| crystal | space group | system | functional | remark | result |
|---|---|---|---|---|---|
| Hf2Fe2Al | Immm | - | r²SCAN | - | N(EF) with SOC 0.54 per eV per atom; cohesive energy with SOC 5.17 eV per atom |
| Cl8Fe2RbTl | C2/m | - | r2SCAN+U+rVV10 | - | total magnetic moment per atom 0.00 μB/atom |
| CrB-type YGe | Cmcm | +1.6% biaxial strain in the (001) plane, other dimensions held | HSE | - | wavenumber of the lowest-lying optical phonon at the Brillouin zone centre (negative if imaginary) 104.3 1/cm |
| Al2CTe | I-42d | - | r2SCAN + spin-orbit coupling | The undoped crystal's own electrons and holes change the coefficient by 10 μV/K or more up to 10¹⁸ per cm³ at 900 K, and the second set's often at heavier doping and lower temperature too. Those values hang on the gap, and on giving electrons and holes the same relaxation time. r2SCAN usually makes a gap too narrow. HSE06 gives these bands a gap of 1.26 eV | intrinsic thermopower at 600 K -419 μV/K; intrinsic thermopower at 900 K -272 μV/K |